Calculations on Ba₄In₂Te₂Se₅ in P4/mbm with r²SCAN+rVV10 and r²SCAN yield a valence-band Fröhlich constant of 2.44, a polaronic binding energy of a hole of 48 meV and a mean longitudinal optical phonon energy of 19 meV. Calculations on CH₄N₃Rb in Pnma with r²SCAN+rVV10 and r²SCAN yield a valence-band Fröhlich constant of 7.29 and a mean longitudinal optical phonon energy of 32 meV.